Calculated properties

We ran WC on Sc2SbS in R-3m (remark: doubtful: it includes the strain energy of another functional's geometry) and found that its ΔHf is -1.5 eV per atom. When GaB4As5 in I-4 is calculated with r²SCAN+rVV10, the ΔHf is -0.1 eV per atom.